Simulation summary

When Ir(001) on Mg-ended KMgF3(001) (cubic perovskite structure) is calculated with r2SCAN+rVV10 with HSE06 band edges, the Schottky barrier to the conduction band is 5.32 eV.
When the NbC (100)–1L-PtSe2 interface is calculated with r2SCAN+rVV10 with HSE06 band edges (remark: this method failed a lab check: a barrier's change between two contacts, against spectra), the Schottky barrier to the conduction band is 0.549 eV and the Schottky barrier to the valence band is 1.19 eV.
When ZrOs on diamond(110) is calculated with r2SCAN with HSE06 band edges (remark: this method failed its lab check), the Schottky barrier to the conduction band is 4.29 eV and the Schottky barrier to the valence band is 1.01 eV.
We ran r2SCAN with HSE06 band edges on NiSi on AlGaSb2(110) (remark: this method failed a lab check: a barrier's change between two contacts on one III–V crystal; this method failed a lab check: a barrier's change between two nitrides or other such compounds on Si or Ge) and found that its Schottky barrier to the conduction band is 0.403 eV and its Schottky barrier to the valence band is 0.445 eV.
When the MoIr3–O-terminated diamond (001) interface is calculated with r2SCAN with HSE06 band edges (remark: this method failed its lab check), the Schottky barrier to the conduction band is 3.32 eV and the Schottky barrier to the valence band is 1.97 eV.
We ran r2SCAN+rVV10 with HSE06 band edges on Pm-3m TbHg(100) on Fm-3m SrO(100) (remark: this method failed a lab check: a barrier's change between two metals on one substrate; 4f levels left out) and found that its Schottky barrier to the conduction band is 0.364 eV and its Schottky barrier to the valence band is 4.41 eV.
We ran r2SCAN+rVV10 with HSE06 band edges on the InTe (111)/BaCu2O2 (100) contact (remark: this method failed a lab check: a barrier's change between two metals on one substrate) and found that its Schottky barrier to the conduction band is 1.49 eV and its Schottky barrier to the valence band is 1.10 eV.
When the Co2Si (101)/MgMoO4 (110) contact is calculated with r2SCAN+rVV10 with HSE06 band edges (remark: this method failed a lab check: a barrier's change between two metals on one substrate), the Schottky barrier to the conduction band is 1.37 eV and the Schottky barrier to the valence band is 3.75 eV.
When P-3m1 Ta2C(10-10) on F-43m BAs(110) is calculated with r2SCAN+rVV10 with HSE06 band edges (remark: this method failed a lab check: a barrier's change between two metals on one substrate), the Schottky barrier to the conduction band is 1.13 eV and the Schottky barrier to the valence band is 0.629 eV.
When a-Ta0.7Ga0.3O2.2/Si is calculated with r2SCAN with hybrid band edges (remark: a learned potential made the glass; this method failed its lab check), the conduction band step from Si to Ta0.7Ga0.3O2.2 is 0.828 eV and the valence band step from Ta0.7Ga0.3O2.2 to Si is 4.109 eV.
When the MoP (0001)/MnO2 (110) contact is calculated with r2SCAN+rVV10 with HSE06 band edges (remark: this method failed a lab check: a barrier's change between two metals on one substrate), the Schottky barrier to the conduction band is 0.15 eV and the Schottky barrier to the valence band is 1.63 eV.
We ran r2SCAN+rVV10 with HSE06 band edges on P6/mmm ThIr5(11-21) on Immm Na2PtO2(011) (remark: this method failed a lab check: a barrier's change between two metals on one substrate) and found that its Schottky barrier to the conduction band is 1.83 eV and its Schottky barrier to the valence band is 1.36 eV.
When the Ag (110)/ThCl4 (101) contact is calculated with r2SCAN+rVV10 with HSE06 band edges (remark: this method failed a lab check: a barrier's change between two metals on one substrate), the Schottky barrier to the conduction band is 0.789 eV and the Schottky barrier to the valence band is 4.29 eV.
We ran r2SCAN+rVV10 with HSE06 band edges on the TbZn (110)/hexagonal GaN (11-20) contact (remark: this method failed a lab check: a barrier's change between two metals on one substrate; 4f levels left out) and found that its Schottky barrier to the conduction band is 1.12 eV and its Schottky barrier to the valence band is 2.08 eV.
When the Ca–GaP (001) interface is calculated with r2SCAN with HSE06 band edges (remark: this method failed a lab check: a barrier's change between two contacts on one III–V crystal; this method failed a lab check: a barrier's change between two nitrides or other such compounds on Si or Ge), the Schottky barrier to the conduction band is 0.70 eV and the Schottky barrier to the valence band is 1.54 eV.
We ran r2SCAN with HSE06 band edges on the TiRu–AlN (0001) interface (remark: this method failed its lab check) and found that its Schottky barrier to the conduction band is 2.79 eV and its Schottky barrier to the valence band is 2.81 eV.